Simulation summary

According to DFT-r2SCAN, Pt3RuCa2Si4 (space group P-4m2) has an Im ε_inter at ħω = 3 eV of 8.6 and an Im ε_inter at ħω = 5 eV of 6.6.
According to DFT-r2SCAN, half-Heusler SnPdHf (space group F-43m) has a phonon free energy at 50 K of 26 meV per atom, a phonon free energy at 100 K of 21 meV per atom, a phonon free energy at 200 K of 0.0 meV per atom, a phonon free energy at 298 K of -33 meV per atom, a phonon free energy at 600 K of -177 meV per atom and a phonon free energy at 1000 K of -427 meV per atom.